First-principles data

Crystal & Space group & Functional & Remark & Result \\
\hline
cubic boron antimonide & - & DFT-PBE & - & cell volume (Z = 4) 147.2 Å³ \\
cubic Cr$_{3}$Sn intermetallic & Pm$\bar{3}$n, No. 223 & DFT-PBEsol & - & cell volume (Z = 2) 105.9 Å³ \\
Sr3HfZrO7 & I4mm & DFT-PBE & - & cell volume 363.8 Å³; number of atoms in the cell 24 \\
monoclinic Hf$_{3}$Pt$_{2}$ intermetallic & C2/m, No. 12 & hybrid DFT (HSE06) & doubtful: this method may have relaxed the cell to another structure than the given one & cell volume 212.1 Å³; number of atoms in the cell 10; volume per atom 21.21 Å³ \\
cubic AlSb (aluminum antimonide) & Pa$\bar{3}$, No. 205 & DFT-PBEsol & - & cell volume 424.9 Å³; number of formula units Z 8 \\
triclinic Sb(N$_{3}$)$_{3}$ (antimony triazide) & P$\bar{1}$, No. 2 & r2SCAN+rVV10 & - & cell volume 282.0 Å³; number of atoms in the cell 20 \\
hexagonal potassium chromium rhenium oxide K$_{2}$CrReO$_{6}$ & P6$_{3}$mc, No. 186 & r2SCAN+U & - & cell volume (20 atoms) 261.0 Å³ \\
trigonal Al$_{3}$PBiSb & P3m1, No. 156 & DFT (r2SCAN) & - & cell volume 325.2 Å³; number of formula units Z 2; volume per atom 27.10 Å³ \\
tetragonal CaRhSn$_{3}$ intermetallic & I4mm, No. 107 & DFT (LDA) & - & cell volume (Z = 2) 237.9 Å³ \\
cubic rubidium strontium cadmium chloride Rb$_{2}$SrCdCl$_{6}$ & Fm$\bar{3}$m, No. 225 & optB88-vdW & - & cell volume 1278 Å³; number of atoms in the cell 40 \\
MgRuSi & Pnma & DFT (r2SCAN) & - & cell volume (12 atoms) 183.5 Å³ \\
RhCo3Zn4 & P4/mmm & hybrid DFT (HSE06) & doubtful: the cell isn't fully relaxed & cell volume (8 atoms) 108.3 Å³; volume per atom 13.54 Å³ \\
ThCu2 & P6/mmm & DFT (r2SCAN) & - & cell volume (3 atoms) 57.57 Å³; volume per atom 19.19 Å³ \\
cubic Pt (platinum) & Fm$\bar{3}$m, No. 225 & DFT-PBE & - & cell volume (4 atoms) 62.30 Å³ \\
MgZn2F6 & P-31m & rMS-RPBEl & - & cell volume (9 atoms) 106.9 Å³ \\
Na2LiNiH6 & Fm-3m & DFT-PBEsol & - & cell volume (Z = 4) 349.8 Å³ \\
MnFe8Pd3 & Pmmm & DFT-PBEsol & - & cell volume (Z = 1) 150.4 Å³ \\
cubic hafnium cobalt germanide Hf$_{4}$Co$_{7}$Ge$_{6}$ & Im$\bar{3}$m, No. 229 & DFT-PBE & - & cell volume (34 atoms) 481.4 Å³ \\
triclinic Ca$_{3}$InSn$_{3}$ intermetallic & P$\bar{1}$, No. 2 & r2SCAN+rVV10 & - & cell volume 405.3 Å³; number of atoms in the cell 14 \\
HfTiAg2 & P4mm & PET-OMAD-S (machine-learned potential) & - & cell volume 70.55 Å³; number of formula units Z 1; volume per atom 17.64 Å³ \\
orthorhombic silicon disulfide & - & r2SCAN+D3(BJ) & - & cell volume (12 atoms) 289.6 Å³ \\
Pb3O4 & P42/mbc & B3LYP & - & cell volume (Z = 4) 556.9 Å³; volume per atom 19.89 Å³ \\
La2Co2Zn & C2/c & DFT (r2SCAN) & - & cell volume 406.0 Å³; number of formula units Z 4 \\
BaSrZnWO6 & F-43m & r2SCAN+rVV10 & - & cell volume 514.0 Å³; number of atoms in the cell 40; volume per atom 12.85 Å³ \\